At the r2SCAN+rVV10 level, C$_4$H$_{11}$AuBIN$_2$ (P$\bar{1}$) shows a heat of formation of -0.15 eV per atom. According to r2SCAN+U, Ba$_2$NpMoO$_6$ (barium neptunium molybdenum oxide) (I4/m) has a heat of formation of -3.09 eV per atom. Experimentally, KMnO4 (Pnma) has a formation enthalpy of -837.2 kJ/mol (298.15 K). At the r2SCAN level, permanganate of potash (Pnna, #52) shows a heat of formation of -1.54 eV per atom. At the MS2 level, ordered K$_2$S$_{0.5}$Se$_{0.5}$ (P4/mmm) shows a heat of formation of -1.17 eV per atom. At the r2SCAN+rVV10 level, BaLaAu$_2$Sb$_2$ (barium lanthanum gold antimonide) (P6$_3$/mmc) shows a heat of formation of -1.08 eV per atom. According to r2SCAN, BaCuBe$_2$F$_8$ (barium copper beryllium fluoride) (C2/m) has a heat of formation of -3.26 eV per atom. According to RPA@r2SCAN, HfScB$_4$ (hafnium scandium boride) (P6/mmm) (m/n superlattice, m = 1, n = 1) has a heat of formation of -0.96 eV per atom. According to WC, Y$_2$Co$_2$RhGe (yttrium cobalt rhodium germanide) (C2/m) (remark: doubtful: it includes the strain energy of another functional's geometry) has a heat of formation of -0.55 eV per atom. At the PET-MAD-S 1.6 (machine-learned potential) level, the Rh-In compound Rh$_3$In (Pmmn) shows a heat of formation of -0.18 eV per atom. At the r2SCAN level, the Y-Pd-Au compound YPd$_3$Au$_4$ (Immm) shows a heat of formation of -0.49 eV per atom. At the LDA level, the Mg-Y-Rh-Sn compound MgYRh$_2$Sn$_2$ (P$\bar{3}$m1) shows a heat of formation of -0.71 eV per atom. At the r2SCAN level, the Sc-Fe-Zn compound Sc$_5$FeZn$_4$ (P4/mmm) shows a heat of formation of -0.31 eV per atom. According to r2SCAN, HoBi2O4Br (P4/mmm) has a heat of formation of -2.20 eV per atom. At the PET-MAD-S 1.6 (machine-learned potential) level, ordered MgTe$_{0.75}$S$_{0.25}$ (P$\bar{4}$3m) shows a heat of formation of -1.20 eV per atom. According to GAM, Ti$_3$SnC (titanium tin carbide) (Pm$\bar{3}$m) has a heat of formation of -0.36 eV per atom. According to PET-OMat-S (machine-learned potential), Sc$_5$Bi$_4$S (scandium bismuth sulfide) (I4/mmm) has a heat of formation of -0.82 eV per atom. According to r2SCAN+rVV10, Sr$_3$Pd$_2$Sb$_3$ (strontium palladium antimonide) (Cmcm) has a heat of formation of -1.03 eV per atom. According to HSE06, NaGeNO (Pmmn) has a heat of formation of -0.80 eV per atom. At the r2SCAN+rVV10 level, a random alloy of Al0.733V0.267Sb (F-43m) shows a heat of formation of -0.06 eV per atom. At the r2SCAN level, the Mg-Hf-Zr compound Mg$_2$Hf$_4$Zr (Cmmm) shows a heat of formation of 0.08 eV per atom. According to HSE06, the Ca-La-Rh-In compound CaLaRh$_4$In$_2$ (P$\bar{6}$m2) (remark: doubtful: it includes the strain energy of another functional's geometry) has a heat of formation of -0.63 eV per atom. At the r2SCAN+rVV10 level, K$_4$Ce$_3$MnSe$_8$ (potassium cerium manganese selenide) (R$\bar{3}$m) shows a heat of formation of -1.77 eV per atom. At the HSEsol level, the Sc-Sn compound Sc$_5$Sn$_3$ (P6$_3$/mcm) shows a heat of formation of -0.80 eV per atom. According to LDA, Au$_2$ScLuBa$_2$Te$_6$ (C2/m) (remark: doubtful: it includes the strain energy of another functional's geometry) has a heat of formation of -1.17 eV per atom.